DFT-r2SCAN run on MgNiIrIn (F-43m) finished: cell volume = 244.2 Å³, number of formula units Z = 4, volume per atom = 15.26 Å³
DFT-PBEsol run on LaTiAl2O6 (P4/nbm) finished: cell volume = 201.0 Å³, number of atoms in the cell = 20, volume per atom = 10.05 Å³
DFT-PBEsol run on Hf5TiN6 (P4/mmm) finished: cell volume = 132.6 Å³, number of formula units Z = 1
DFT-r2SCAN run on Sn3Ge7Pb2 (Cm) finished: cell volume = 689.4 Å³, number of formula units Z = 2, volume per atom = 28.73 Å³
DFT-PBE run on TaGe3 (Pm-3n) finished: cell volume (8 atoms) = 139.0 Å³
DFT-HSE06 run on Ca2HgO3 (R-3m) finished: cell volume (hexagonal axes) = 287.7 Å³, number of atoms in the cell = 18
DFT-HSE06 run on ZnAl2S4 (Fd-3m) finished: cell volume (Z = 8) = 1007 Å³, volume per atom = 17.98 Å³
r²SCAN+SOC run on Nb3Pd (Cmmm) finished: cell volume (8 atoms) = 136.7 Å³
DFT-r2SCAN run on CaC2 (R-3m) finished: cell volume (hexagonal axes) = 152.2 Å³, number of atoms in the cell = 9
DFT-r2SCAN run on BaCu2Ge2 (C2/m) finished: cell volume (Z = 2) = 217.1 Å³
DFT-r2SCAN run on Y2ZnGe3 (P-6m2) finished: cell volume (Z = 1) = 123.2 Å³
PET-OMAD-S (machine-learned potential) run on WMoSiGe3 (Amm2) finished: cell volume = 173.7 Å³, number of atoms in the cell = 12, volume per atom = 14.47 Å³
DFT-PBEsol run on Rb2Cu2TiS4 (P42/mcm) finished: cell volume = 399.6 Å³, number of formula units Z = 2
PET-OMat-S (machine-learned potential) run on Y6Al2C (Fm-3m) finished: cell volume (36 atoms) = 912.5 Å³
r²SCAN+D4 run on C8H9IN2O3 (P-1) finished: cell volume (46 atoms) = 513.2 Å³
DFT-r2SCAN run on YBiO4 (P2/c) finished: cell volume = 157.9 Å³, number of formula units Z = 2, volume per atom = 13.16 Å³
r²SCAN+rVV10 run on MoAuSe4 (P2/m) finished: cell volume (Z = 1) = 135.3 Å³
PET-MAD-S 1.6 (machine-learned potential) run on Cu2InAlS3Se (P1) finished: cell volume = 164.1 Å³, number of atoms in the cell = 8
DFT-r2SCAN run on SrMnZnP (P4/nmm) finished: cell volume = 163.7 Å³, number of atoms in the cell = 8, volume per atom = 20.46 Å³
GAM run on Ga4In4P5As3 (Pmm2) finished: cell volume = 399.6 Å³, number of formula units Z = 1, volume per atom = 24.98 Å³
EAM (force field) run on FeNi5 (Cmmm) finished: cell volume = 132.2 Å³, number of atoms in the cell = 12
GFN1-xTB (tight binding) run on Ti4C5 (I4/m) finished: cell volume = 190.1 Å³, number of atoms in the cell = 18, volume per atom = 10.56 Å³
DFT-PBEsol run on PtInSi (P4/nmm) finished: cell volume = 110.8 Å³, number of atoms in the cell = 6
PET-OMat-S+D3(BJ) (machine-learned potential) run on Cd4Se3Te (Pm) finished: cell volume (8 atoms) = 241.1 Å³
r²SCAN+rVV10 run on Ba8As4OF2 (I4/mmm) finished: cell volume = 927.6 Å³, number of formula units Z = 2
TM run on Rh3Pt (Pm-3m) finished: cell volume = 56.17 Å³, number of formula units Z = 1
DFT-r2SCAN run on Ge3Si2C (P3m1) finished: cell volume (Z = 2) = 218.4 Å³
PET-OMat-S (machine-learned potential) run on Mg5Y (Cmmm) finished: cell volume (Z = 2) = 293.8 Å³
PET-OMat-S (machine-learned potential) run on TiNbMoGe (P4mm) finished: cell volume (Z = 1) = 65.18 Å³, volume per atom = 16.29 Å³
DFT (LDA) run on Pb2ZrSnO6 (P4/mmm) finished: cell volume = 133.8 Å³, number of formula units Z = 1
DFT (LDA) run on B2NP (C2/m) finished: cell volume = 190.5 Å³, number of formula units Z = 4
rVV10 run on Nb2SeS3 (P-3m1) finished: cell volume = 248.1 Å³, number of atoms in the cell = 12, volume per atom = 20.67 Å³